crystal  space group  theory  mean F-band absorption energy E_abs from time-dependent DFT [eV]  lowest F-center absorption energy (TDDFT) [eV]  energy splitting ΔE of the F center's optical absorption band in TDDFT [eV]
tetragonal Cs2MgBr2Cl2  I4/mmm  TDDFT on the F centre (PBE0, in an embedded cluster)  2.95  2.37  0.87